{"compound": "SrSc2In3(101) slab", "space_group": "No. 123", "system": "film thickness 10.4 Å", "method": "DFT-HSE06", "remark": "doubtful: it includes the strain energy of another functional's geometry", "surface formation energy [J m-2]": 0.93}
{"compound": "RbBi(SeO4)2", "space_group": "No. 147", "method": "r2SCAN shifted to the HSE06 gap with spin–orbit coupling", "n_o(589 nm)": 1.82, "refractive index along the c axis at 589 nm": 1.87}
{"compound": "β-Al0.5In0.25Ga1.25O3–β-Ga2O3 heterointerface, coherently strained to (−201)-oriented β-Al1.25In0.25Ga0.5O3", "method": "a dielectric-dependent hybrid with spin–orbit coupling", "conduction-band edge of β-Ga2O3 above that of β-Al0.5In0.25Ga1.25O3 [eV]": -0.249, "computed band gap of β-Al0.5In0.25Ga1.25O3 [eV]": 5.242, "computed band gap of β-Ga2O3 [eV]": 5.153}
{"compound": "HfCo7", "space_group": "P-6m2", "method": "BLYP", "net magnetization [μ_B/atom]": 1.03, "observed": "HfCo7 (hexagonal): saturation moment per atom 0.997 μB"}